Crystal; Space group; Method; Remark; Result
MgSn3; P4/mmm; HSE06; -; "cell volume 102.3 Å³; number of formula units Z 1"
S2Se3Sn5; C2/m; PBEsol; -; cell volume (20 atoms) 502.1 Å³
Sr2Mg(BO3)2; C2/m; r2SCAN+rVV10; -; "cell volume (22 atoms) 245.7 Å³; volume per atom 11.17 Å³"
LaO8ScTa2; Cm; PBEsol; -; "cell volume (Z = 2) 319.2 Å³; volume per atom 13.30 Å³"
Au2In6Sn; P-3m1; PBEsol; -; cell volume (Z = 2) 455.7 Å³
Mg2CdZnO4; P4/mmm; PBE; -; "cell volume 89.10 Å³; number of formula units Z 1"
CeCuSi; P63/mmc; r2SCAN; -; cell volume (6 atoms) 122.9 Å³
PrMn6In2Sn4; P6/mmm; PBE; -; "cell volume 242.4 Å³; number of atoms in the cell 13"
SrHfO3; Pnma; HSE06; -; "cell volume 273.0 Å³; number of formula units Z 4"
HfO9V3; Cc; r2SCAN+U; -; "cell volume 874.1 Å³; number of atoms in the cell 52"
Pd33Se4; P4/mmm; r2SCAN+rVV10; -; cell volume (37 atoms) 567.6 Å³
L12 Al3Y; -; r2SCAN; -; "cell volume (4 atoms) 76.29 Å³; volume per atom 19.07 Å³"
AgBiK2; Cmcm; r2SCAN+rVV10; -; "cell volume 555.8 Å³; number of formula units Z 4"
Tl4In3GaC6; Pm; PET-MAD-S 1.6 (machine-learned potential); -; "cell volume 248.9 Å³; number of formula units Z 1"
AlBGa2N4; P-42m; PBEsol; -; "cell volume (8 atoms) 76.59 Å³; volume per atom 9.574 Å³"
Cu3La2Sn6; I4mm; PET-OMat-S (machine-learned potential); -; "cell volume (Z = 2) 531.9 Å³; volume per atom 24.18 Å³"
B2In2N3P; Imm2; r2SCAN; -; cell volume (Z = 2) 204.1 Å³
GeTa5; Cm; r2SCAN; -; "cell volume (60 atoms) 1054 Å³; volume per atom 17.56 Å³"
Cd2InN; Cmcm; PBE; doubtful; cell volume (16 atoms) 336.8 Å³
Mn4Sb5Si3; P-4m2; PBE; -; "cell volume (Z = 1) 212.8 Å³; volume per atom 17.73 Å³"
FeGa2Ir2PdTi2; P-4m2; MACE-MPA-0 (machine-learned potential); -; "cell volume (8 atoms) 113.7 Å³; volume per atom 14.21 Å³"
As4BrO6Tl; P6/mmm; optB86b-vdW; -; "cell volume 220.2 Å³; number of formula units Z 1"
BiGeIn; Cm; PBEsol; -; "cell volume 307.9 Å³; number of formula units Z 4"
GaMgNi2; P63/mmc; r2SCAN; -; cell volume (Z = 2) 110.3 Å³
O4Tl2W; C2; r2SCAN; -; cell volume (28 atoms) 552.2 Å³
beta-Br4Si; -; LDA; -; "cell volume 599.5 Å³; number of atoms in the cell 20"
Ca4Zn3In; Fmmm; PET-MAD-S 1.6 (machine-learned potential); doubtful; cell volume (32 atoms) 817.5 Å³
BaO2Zr; R3m; PBE; -; "cell volume (hexagonal axes) 252.0 Å³; number of formula units Z 3; volume per atom 21.00 Å³"
TiW3; R-3m; EAM (force field); -; "cell volume (hexagonal axes) 195.1 Å³; number of formula units Z 3"
Ag2InNi3; C2; LDA; -; "cell volume 163.7 Å³; number of formula units Z 2"
C2HCl5; Pnma; MACE-MPA-0+D3(BJ) (machine-learned potential); -; "cell volume 695.7 Å³; number of atoms in the cell 32; volume per atom 21.74 Å³"
Ti3VC4; Cmmm; r2SCAN; -; cell volume (16 atoms) 156.6 Å³